{"compound": "lanthanum ytterbium rhodium oxide La2YbRhO6", "space_group": "P2_1/c", "method": "r2SCAN meta-GGA", "magnitude of the Yb spin magnetic moment with spin-orbit coupling [μ_B]": 0.79, "total spin magnetic moment with spin-orbit coupling [μB per formula unit]": 0.91}